Task: estimate the r2SCAN result for Y2CuSi in P2_1/m.
Answer: incompressibility 79 GPa

Task: estimate the PBEsol result for Cd4AsP7 in P2.
Answer: incompressibility 53 GPa

Q: What does r2SCAN give for fluor-topaz (Al2SiO4F2)?
A: The incompressibility is 165 GPa.
As measured, Al2SiO4F2 (Pnma) has a bulk modulus of 170.1 GPa (topaz, single crystal, 293 K, Reuss value from single-crystal elastic constants).

Task: estimate the PBEsol result for Cd2HgZn2Te5 in I-4m2.
Answer: incompressibility 45 GPa

Task: estimate the PBEsol result for CaTaN2 in R-3m.
Answer: incompressibility 215 GPa

Task: estimate the r2SCAN result for BaPtAl2 in Cmcm.
Answer: incompressibility 62 GPa

Q: What does r2SCAN give for NiPt3Si4 in P2_1/m?
A: The incompressibility is 189 GPa.

Q: What does r2SCAN give for Ba4PtGa3 in Pmm2?
A: The incompressibility is 28 GPa.

Q: What does r2SCAN+rVV10 give for Sr2Ca4Sb3F2 in I4/mmm?
A: The incompressibility is 47 GPa.

Q: What does r2SCAN give for BaRh2GaP in I4mm?
A: The incompressibility is 74 GPa.

Task: estimate the r2SCAN result for Sc6WO12 in R-3.
Answer: incompressibility 181 GPa

Q: What does PET-OMat-S (machine-learned potential) give for Mn2Ga2Sn in P-3m1?
A: The incompressibility is 86 GPa.

Q: What does r2SCAN+U give for Cs2NaFeF6 in Fm-3m?
A: The incompressibility is 42 GPa.

Task: estimate the r2SCAN+rVV10 result for TmNi3As2 in Pmmn.
Answer: incompressibility 159 GPa

Q: What does r2SCAN give for Sc2TaReC4 in P6_3/mmc?
A: The incompressibility is 263 GPa.

Q: What does PET-OMat-S (machine-learned potential) give for VWSn in I4/mmm?
A: The incompressibility is 129 GPa.

Task: estimate the r2SCAN result for RbPtO2 in Cmcm.
Answer: incompressibility 33 GPa

Q: What does r2SCAN give for TiW2Si6 in C222?
A: The incompressibility is 206 GPa.

Q: What does r2SCAN give for RuGe in Pnma?
A: The incompressibility is 201 GPa.

Q: What does HSE06 give for Cr2ZnN in P6_3/mmc?
A: The incompressibility is 195 GPa.

Q: What does r2SCAN+U give for FeO in Ama2?
A: The incompressibility is 132 GPa.
Experimentally, FeO (magnesiowustite, Fm-3m) has a bulk modulus of 152 GPa (isothermal).

Q: What does r2SCAN give for LaAgF4 in P4/mmm?
A: The incompressibility is 74 GPa.

Q: What does r2SCAN give for BaCu2Sb2 in P4/nmm?
A: The incompressibility is 64 GPa.

Task: estimate the r2SCAN result for Nb4C2PS in P-6m2.
Answer: incompressibility 215 GPa

Q: What does PET-OMAD-S (machine-learned potential) give for Mg2AlGa3Ge2N8 in Cm?
A: The incompressibility is 157 GPa.

Task: estimate the r2SCAN result for kurgantaite (SrCaB5O9Cl·H2O).
Answer: incompressibility 85 GPa

Q: What does r2SCAN give for Ta5Sb4 in I4/m?
A: The incompressibility is 111 GPa.

Q: What does r2SCAN give for Li4C3 in C2/m?
A: The incompressibility is 63 GPa.

Task: estimate the PET-OMAD-S (machine-learned potential) result for SrAsP2 in P-1 (constrained to the BaAsP2 lattice).
Answer: incompressibility 28 GPa

Q: What does r2SCAN+U give for BaCoF4 in Cmc21?
A: The incompressibility is 61 GPa.

Task: estimate the MACE-MPA-0 (machine-learned potential) result for Sc5AsSe4 in Immm.
Answer: incompressibility 72 GPa

Task: estimate the r2SCAN result for Sc3Zr5 in Pmm2.
Answer: incompressibility 78 GPa